Simulation summary

[MEAM (force field)] 75R-carborundum: cell volume (hexagonal axes, 150 atoms) = 1553 Å³
[DFT-PBEsol] In2Sb [P63/mmc]: cell volume (Z = 2) = 157.4 Å³
[DFT-r2SCAN] CrMo4 [R-3m]: cell volume (hexagonal axes, Z = 3) = 222.8 Å³
[EAM (force field)] Ta3Mo3Pt2 [R32, No. 155]: cell volume (hexagonal axes) = 406.1 Å³, number of atoms in the cell = 24
[GFN1-xTB (tight binding)] Si2GeSn [P3m1, No. 156]: cell volume = 98.17 Å³, number of formula units Z = 1
[DFT-r2SCAN] Gd8AgGa7O24 [P1, No. 1]: cell volume = 917.6 Å³, number of formula units Z = 2
[DFT-r2SCAN] Sr2Ge3O8 [C2/m, No. 12]: cell volume (26 atoms) = 328.6 Å³
[DFT-r2SCAN] Zr2Pt2AlBi [I-42d, No. 122]: cell volume (Z = 4) = 515.0 Å³
[DFT-PBE] HfZrGe2O8 [I-4m2, No. 119]: cell volume = 289.7 Å³, number of formula units Z = 2, volume per atom = 12.07 Å³
[DFT-r2SCAN] In3BSb4 [P4/mmm, No. 123]: cell volume (8 atoms) = 210.4 Å³
[DFT-PBEsol] NbZrTiN3 [Fmm2, No. 42]: cell volume (Z = 4) = 254.8 Å³, volume per atom = 10.62 Å³
[DFT-HSE06] Cr3Ga [Fm-3m, No. 225]: cell volume (16 atoms) = 236.4 Å³, volume per atom = 14.78 Å³
[vdW-DF3-opt2] Y2BC [C2/m]: cell volume (16 atoms) = 294.9 Å³
[PET-MAD-S 1.6 (machine-learned potential)] Mo2C (molybdenum hemicarbide) [P-3m1, No. 164]: cell volume (Z = 1) = 37.70 Å³
[DFT-r2SCAN] B5P2AsSb2 [R3m, No. 160]: cell volume (hexagonal axes) = 438.1 Å³, number of formula units Z = 3, volume per atom = 14.60 Å³
[PET-OMAD-S (machine-learned potential)] KCdCl3 (potassium trichlorocadmate) [Pnma, No. 62]: cell volume (Z = 4) = 505.7 Å³
[DFT-r2SCAN] LaO(O2) [Cmcm, No. 63]: cell volume (Z = 4) = 215.4 Å³, volume per atom = 13.46 Å³
[DFT-PBEsol] Y5CSe4 [I4/m, No. 87]: cell volume (Z = 2) = 435.1 Å³
[PET-MAD-S 1.6 (machine-learned potential)] La2InGa [P4/mmm]: cell volume = 114.2 Å³, number of formula units Z = 1
[r²SCAN+D4] In2Ga2N3As [P3m1]: cell volume (Z = 1) = 127.3 Å³
[DFT-r2SCAN] BaSr2Tl4O9 [R32, No. 155]: cell volume (hexagonal axes) = 784.6 Å³, number of atoms in the cell = 48
[DFT-r2SCAN] V3Ru [Pm-3n, No. 223]: cell volume (8 atoms) = 106.7 Å³
[DFT-PBE] ErMn2As2 [Cmcm, No. 63]: cell volume (20 atoms) = 407.2 Å³, volume per atom = 20.36 Å³
[DFT-PBEsol] cadmoselite (cadmium(II) selenide): cell volume = 112.1 Å³, number of formula units Z = 2
[r²SCAN+rVV10] TaNiGe [Pnma]: cell volume (Z = 4) = 166.3 Å³
[DFT-r2SCAN] monoclinic samarium(III) oxide: cell volume = 448.5 Å³, number of atoms in the cell = 30
[PET-MAD-S 1.6 (machine-learned potential)] BiTeF [P63mc, No. 186]: cell volume = 167.9 Å³, number of formula units Z = 2, volume per atom = 27.99 Å³
[PBE+U] K14Co2O9 [P-3]: cell volume (Z = 1) = 525.2 Å³
[DFT-PBEsol] Pt2PdSi2 [P4/mbm, No. 127]: cell volume = 142.1 Å³, number of formula units Z = 2, volume per atom = 14.21 Å³
[DFT-r2SCAN] Ti2Tc [I4/mmm, No. 139]: cell volume (6 atoms) = 95.28 Å³
[DFT-r2SCAN] LaPd2Ge3 [I4/mmm, No. 139]: cell volume = 474.0 Å³, number of formula units Z = 4
[rev-vdW-DF2] A15 Cr3Ir: cell volume = 99.52 Å³, number of atoms in the cell = 8